First-principles data

Cs1 F3 Na2 (space group Immm) by r2SCAN → cell volume V 207.3 Å³, number of atoms in the cell 12
Na2Ni3Se4 (space group Fmmm) by PBEsol → volume of the conventional unit cell (36 atoms) 702.5 Å³
Al3 Nb1 Ta2 W6 (space group Immm) by PBEsol → cell volume (24 atoms) 379.6 Å³, volume per atom 15.81 Å³
orthorhombic PtSi (space group Pnma) by r2SCAN → unit-cell volume (8 atoms) 120.6 Å³
tetragonal YNbO4 by PBEsol → cell volume V 288.7 Å³, number of atoms in the cell 24
Pd3 Se1 (space group I-42m) by r2SCAN+rVV10 → unit-cell volume (Z = 8) 503.7 Å³
C18H15CrNO3 (space group P-1) by r2SCAN+rVV10 → unit-cell volume 749.4 Å³, number of formula units Z 2
Ba1 C1 Cd1 F2 O3 (space group P63/m) by r2SCAN → cell volume (Z = 2) 213.7 Å³
Cl1 H2 Li1 O1 (space group Cmcm) by PET-OMat-S (machine-learned potential) → volume of the unit cell (40 atoms) 451.2 Å³
LiMg4As3 (space group P-6m2) by revPBE → cell volume (Z = 1) 182.5 Å³
Ag1 Au3 In8 (space group P422) by HSE06 → unit-cell volume (Z = 1) 268.5 Å³, volume per atom 22.38 Å³
sphene (CaTiSiO5) (space group C2/c) by revPBE → volume of the conventional unit cell 388.2 Å³, number of formula units Z 4
Mg2CdO3 (space group P-3m1) by r2SCAN → volume of the conventional unit cell 63.24 Å³, number of atoms in the cell 6
Al2 Co3 Sc1 (space group P4/mmm) by PBEsol → unit cell volume 73.94 Å³, number of formula units Z 1
NaAgF2 (space group P3m1) by PET-MAD-S 1.6 (machine-learned potential) → cell volume V 160.4 Å³, number of atoms in the cell 12
La8 Mg1 (space group I4/mmm) by PBEsol → volume of the conventional unit cell (18 atoms) 590.6 Å³